crystal; symmetry; system; theory; result
HfTaFeCo; F-43m; -; DFT (r2SCAN); "elastic constant C11 306 GPa; elastic constant C12 119 GPa; elastic constant C44 69.5 GPa"
C12H18BBrN3P; P-1; -; r2SCAN+rVV10 shifted to the HSE06 gap; "direct absorption edge (α = 1 μm⁻¹) 4.34 eV; calculated absorption edge offset above E_g 0.02 eV; direct absorption edge (α = 10 μm⁻¹) 4.34 eV; 589 nm absorption coefficient due to k-conserving transitions 0.00 per μm; ideal solar conversion efficiency of a 0.5 micron thick PV cell without phonon-assisted absorption 0.0 %"
ZnCd2STe2; C222; -; DFT (PBEsol); "density 6.235 g/cc; average nearest-neighbor distance 2.609 Å; unit-cell edge length a 4.483 Å; cell parameter along the b axis 7.097 Å; c lattice constant 9.667 Å; ⟨d⟩ from the Zn site to its 4 NNs 2.637 Å"
CaThI6; C2/m; sheet, 3 layers; HISS+SOC; calculated smallest valence-to-conduction band gap at the same k-point 3.731 eV
Cu2HfSe2S; P2_1/m; -; DFT (r2SCAN); "mean shortest distance from S to any other atom 2.236 Å; mean shortest distance from Se to any other atom 2.416 Å"
CaHfSb2; Cm; -; SG4; volume 27.2 Å3/atom
Sr3Fe2PdO9; P-3m1; -; DFT (r2SCAN); magnon band width 243 meV
Mg2Ga2Al3; C2/m; -; DFT (r2SCAN); "ħω_p 6.57 eV; v_F,rms 10.7 ×10⁵ m/s; interconnect figure of merit ρλ 12.9 ×10⁻¹⁶ Ω m²; minimum plasma frequency 5.42 eV; maximum plasma frequency 7.57 eV; product of resistivity and electron mean free path along the most favourable axis 10.0 ×10⁻¹⁶ Ω m²"